Calculated properties

[r2SCAN with HSE06 band edges] orthorhombic CdSiAsP (I212121), oxygen atom occupying a phosphorus lattice site, under the most favorable growth conditions for the defect (remark: further charges may be stable): formation energy (E_F = E_g/2) = 2.03 eV
[r²SCAN] hexagonal InSc2 (P63/mmc): λ_dip (reflectance) = 480 nm, reflectivity at the bottom of the spectral dip = 40 %
[r²SCAN] orthorhombic TaLa2ON3 (Immm): m*_h,∥c = 0.58 m_e, effective mass of holes in the b direction = 0.62 m_e, m_h* (∥ a) = 3.5 m_e
[r2SCAN+rVV10] Cm4O3Br4 (Pmm2): in-plane m_h* = 2.1 m_e, hole DOS mass m_dh = 2.5 m_e, effective density of states for holes at T = 300 K = 1e+20 per cm³, energy separation to the next valence band of the same spin = 2.99 eV, energy separation between the spin-up and spin-down valence-band maxima = 0.24 eV
[GGA-PBEsol] cubic Ni4PdW (F-43m): lowest zone-center optical phonon frequency (negative if imaginary) = 104.0 1/cm
[r²SCAN] rhombohedral InMg2N (R-3m): unscreened free-electron (Drude) plasma energy = 5.12 eV, minimum Drude plasma frequency over polarization directions = 1.87 eV, lowest plasmon energy ħω_pl = 5.37 eV, plasmonic quality factor −ε_1/ε_2 at 633 nm = 1.8, solar-weighted absorptance of an optically thick sample = 34 %
[r2SCAN+rVV10] Ba2MgIn2As4 (C2/m): bulk-to-shear modulus ratio = 1.91, P-wave velocity V_P = 3.74 km/s, transverse wave speed c_T = 2.08 km/s, average sound speed v_avg = 2.31 km/s, Debye temperature (Θ_D) = 228 K, minimum lattice thermal conductivity κ_min = 0.48 W/mK
[r2SCAN+rVV10] triclinic C8H9N3O2S2 (P-1): bulk modulus B_0 = 15 GPa
[r2SCAN+rVV10] amorphous Si70N30 at 2.268 g/cm³ (remark: a learned potential made the glass; this method failed its lab check; its conductivities tend to be low): vibrational thermal conductivity at 100 K in the Allen–Feldman model = 0.387 W/mK, vibrational thermal conductivity at 150 K in the Allen–Feldman model = 0.541 W/mK, vibrational thermal conductivity at 200 K in the Allen–Feldman model = 0.636 W/mK, vibrational thermal conductivity at 250 K in the Allen–Feldman model = 0.695 W/mK, vibrational thermal conductivity at 400 K in the Allen–Feldman model = 0.780 W/mK, vibrational thermal conductivity at 500 K in the Allen–Feldman model = 0.805 W/mK
[r2SCAN+rVV10] R-3c AlF3(0001) with a Pm-3m TiIr3(111) overlayer (remark: this method failed a lab check: work of separation): work of separation per unit area = 1.04 J/m²
[r2SCAN with HSE06 band edges] tetragonal lithium calcium germanate (Li2CaGeO4) (I-42m), antisite germanium on the lithium sublattice: no. of unpaired e⁻ (charge -3) = 0.00
[r2SCAN+rVV10] monoclinic niobium triselenide (NbSe3) (P21/m), temperature: 600 K: cubic anharmonic force as a percentage of the harmonic force at classical thermal displacements = 21, 4ph percentage of the scattering rate of heat-carrying modes = 7, off-diagonal contribution to lattice thermal conductivity in percent = 10
[r2SCAN+rVV10] rhombohedral chromium diselenide (CrSe2) (R3m), temperature: 300 K: phononic part of the thermal conductivity for heat flow along the crystallographic a axis = 39 W/mK, κ_lat (b axis) = 39 W/mK, c-axis phonon thermal conductivity k_ph = 2.4 W/mK
[r²SCAN] hexagonal PtMg3La3Si2 (P-62m): total magnetic moment per atom = 0.00 Bohr magnetons per atom
[r²SCAN] tetragonal WVN (P4/nmm): σ_abs/V for a small spherical nanoparticle in water at λ = 400–700 nm = 10 μm²/μm³, σ_abs/V for a small spherical nanoparticle in water at λ = 700–1350 nm = 5.0 μm²/μm³
[r²SCAN] Ca4AsNSe (I4mm): average LO phonon energy = 33 meV
[r²SCAN] rhombohedral Cu2AlBa (R3m), using the BaMgCu2 cell parameters: mean nearest-neighbor separation = 2.736 Å, mean distance between the aluminum site and the 6 closest atoms = 2.557 Å
[MACE-MPA-0 (machine-learned potential)] rhombohedral BiSr2SbO6 (R-3): bulk modulus B_0 = 117 GPa
[r2SCAN+rVV10] ZnTe5 (Cmmm): plasma frequency ω_p = 4.95 eV, v_F,rms = 8.70 ×10⁵ m/s, ρ·λ = 19.2 ×10⁻¹⁶ Ω m², smallest principal plasma frequency = 3.01 eV, Drude plasma energy (maximum over directions) = 7.21 eV, ρλ product along the best axis = 10.6 ×10⁻¹⁶ Ω m²
[HSE06] tetragonal Cu2RbF4 (I41/a): computed E_gap = 0.00 eV
[r²SCAN] hexagonal TiU3Ge5 (P63/mcm): formation energy = -0.54 eV/atom
[DD-RSH-CAM] triclinic PtSi3As2 (P1), hydrogen interstitial: trap level E_t − E_v (0/+) = 0.54 eV, trap depth E_c − E_t (0/+) = 0.00 eV
[r²SCAN] orthorhombic Ag2SiS3 (Cmc21): effective mass of electrons = 0.26 m_e
[r²SCAN] tetragonal Ir6WTa (P4/mmm): average Ta Bader charge = 1.78 e, average W Bader charge = 1.37 e, average Ir Bader charge = -0.52 e
[r²SCAN] monoclinic aluminum niobate, small hole polaron: E_trap = 0.56 eV, energy level above the valence band maximum = 1.77 eV, structural distortion energy ΔE_dist = 1.21 eV, hopping energy barrier E_hop = 0.16 eV
[r²SCAN] tetragonal Ta4PuO12 (I4/mmm): effective mass of electrons = 31.00 m_e
[r²SCAN] Ca4Al6WO16 (I-4): optical dielectric constant = 2.63, optical refractive index = 1.62, birefringence Δn = 0.002, sub-gap reflectivity R = 0.056, electronic polarizability = 34.0 Å³ per formula unit, frequency of the highest polar LO mode = 976 1/cm
[GGA-PBEsol] orthorhombic PtHfGe (Pnma), (010) plane strained biaxially by +1%: energy relative to the unstrained structure = 3.002 meV atom⁻¹, mean in-plane stress σ_∥ (positive = tensile) = 2.833 GPa
[B3LYP] rock-salt BaS (Fm-3m): formation energy = -2.44 eV/atom; vs lab value: formation enthalpy -464 kJ/mol (298 K)
[r2SCAN shifted to the HSE06 gap] monoclinic TlRb5F6 (C2/m): direct absorption onset at α = 1 μm⁻¹ = 6.17 eV, computed optical absorption onset relative to E_g = 0.03 eV, direct absorption onset at α = 10 μm⁻¹ = 6.27 eV, optical absorption coefficient for vertical transitions at a wavelength of 589 nm = 0.00 per μm, photovoltaic efficiency limit of a 0.5 μm film from direct optical transitions = 0.0 %
[r²SCAN] trigonal scandium oxysulfide (Sc2O2S) (P-3m1): lowest zone-center optical phonon frequency (negative if imaginary) = 197.1 1/cm
[r²SCAN] rock-salt MnO (Fm-3m) (remark: not the ground state): electronic DOS in a window of about ±0.4 eV centered on the Fermi energy = 0.146 states/eV per atom, spin polarisation in the vicinity of the Fermi level = 85.42 %, maximum local spin moment = 4.545 μ_B; vs lab value: ordered moment 5 μB (for Mn, neutron diffraction)